Simulation summary

Crystal  Space group  System  measured  Method  Result
CoBaOS  Cmcm  (100) surface plane, CoBaOS termination above CoBaOS  -  r²SCAN  displacement of surface cobalt atoms away from the middle of the slab -0.37 angstrom; displacement of surface barium atoms away from the middle of the slab -0.09 angstrom; displacement of surface sulfur atoms away from the middle of the slab 0.12 angstrom; displacement of surface oxygen atoms away from the middle of the slab -0.19 angstrom
NiZnCaF6  P4_2nm  -  -  r2SCAN+U  max. atomic-sphere spin moment ms 1.76 Bohr magnetons; energy of the most stable non-altermagnetic spin configuration with respect to the most stable altermagnetic one -0.5 meV per magnetic atom
C4H10Cl2FeN2  C2/c  -  -  r2SCAN+rVV10 and HSE06  strongest infrared line wavenumber 3339 cm⁻¹; IIR of the strongest band 488 km/mol; total intensity of the IR-active modes 2124 km/mol; highest polar longitudinal optical phonon frequency 3346 cm⁻¹
InMg2Pt3  P4/mmm  -  -  PET-OMat-S (machine-learned potential)  average volume per atom 17 Å^3/atom
B6P  R-3m  -  Debye temperature = 1160 K (boron carbide type, from elastic constants, sound velocities)  optB86b-vdW  longitudinal sound velocity 13.2 km/s; transverse speed of sound 8.55 km/s; Debye temperature 1354 K
CuCeOTe  P2_1/m  -  -  r²SCAN  saturation magnetization 0.15 T
Na2AgBr3  Immm  -  -  r2SCAN+rVV10 shifted to the HSE06 gap  static refractive index n(0) 1.85; high-frequency dielectric constant ε∞ 3.42; n at 589 nm 1.89; optical birefringence (λ → ∞) 0.028; birefringence at 589 nm 0.036; Abbe value 29
Cu2Sr2O5  Pbam  -  -  r²SCAN  Sr-projected ⟨ωph⟩ 142 cm⁻¹; Cu-projected ⟨ωph⟩ 242 cm⁻¹; O-projected ⟨ωph⟩ 351 cm⁻¹
Sn5Pt8Th10  I4/mcm  -  -  r²SCAN  net spin moment 0.0 μB/atom
ordered Sr0.25Ca0.75Mg2  R3m  -  -  r²SCAN  rigidity modulus 20.8 GPa; Young's modulus 50.8 GPa; negative ratio of transverse to axial strain 0.22; ρ_calc 1.91 g/cc; bulk modulus (K) 30.3 GPa; elastic anisotropy index Aᵁ 0.44
CsLi7(P2O7)2  P-1  -  -  r²SCAN  ΔEf -2.5 eV/atom
N2O4  P-1  valence-band holes  -  HSE06 + SOC  absolute Seebeck coefficient S(T = 300 K) at doping level N = 1e+18 cm⁻³ 691 μV/K; absolute Seebeck coefficient S(T = 300 K) at doping level N = 1e+19 cm⁻³ 493 μV/K; absolute Seebeck coefficient S(T = 300 K) at doping level N = 1e+20 cm⁻³ 297 μV/K; absolute Seebeck coefficient S(T = 300 K) at doping level N = 1e+21 cm⁻³ 113 μV/K